First-principles data

| formula | space group | theory | acoustic-phonon contribution to the hole resistivity, to the nearest 5% [%] | momentum scattering time of holes [fs] | mobility of holes in the c direction for tetragonal, trigonal or hexagonal symmetry [cm²/Vs] | μ$_{h}$ (best axis, full matrix elements) [cm²/Vs] | magnitude of the Seebeck coefficient at a hole concentration of 10¹⁸ cm⁻³ in that model [μV K⁻¹] | valence-band DOS mass m*$_{DOS}$ based on HSE06 band energies [m_e] |
|---|---|---|---|---|---|---|---|---|
| CdZnGe2P4 | I-4 | PBEsol, with HSE06's band energies | 15 | 80 | 340 | 340 | 410 | 0.62 |
| tetragonal ZnBeTe$_{2}$ | P-4m2, No. 115 | PBEsol, with HSE06's band energies | 5 | 67 | 230 | 310 | 330 | 0.35 |